Calculated properties

At the r2SCAN meta-GGA level, TiTaMnCo [F-43m] shows a total magnetic moment per atom of 0.27 μB per atom.

At the r2SCAN+U level, MnRb₃F₅ [No. 140] shows a total magnetic moment per atom of 0.00 μB per atom.

At the r2SCAN+U+rVV10 level, MnAgYCl₆ [No. 163] shows a total magnetic moment per atom of 0.00 μB per atom.

According to AM05, FeMo₃ [No. 223] (on the lattice of V3Fe) has a total magnetic moment per atom of 0.10 μB per atom.

At the r2SCAN+U level, Na₁₅Co₇O₄₃C₁₄ [No. 2] (remark: the magnetic order is undecided) shows a total magnetic moment per atom of 0.01 μB per atom.

At the r2SCAN+rVV10 level, VS [P63/mmc] shows a total magnetic moment per atom of 0.00 μB per atom.

At the r2SCAN meta-GGA level, TiLiHF₆ [No. 1] shows a total magnetic moment per atom of 0.00 μB per atom.

At the r2SCAN+rVV10 level, FeTi₄ [No. 87] shows a total magnetic moment per atom of 0.13 μB per atom.